Simulation summary

r²SCAN run on orthorhombic RhZn2 (Pnma, No. 62) finished: unit cell volume = 162.1 Å³, number of formula units Z = 4
r²SCAN run on Re3Mn3In2C2 (P4mm) (remark: not the ground state; doubtful) finished: cell volume (10 atoms) = 139.2 Å³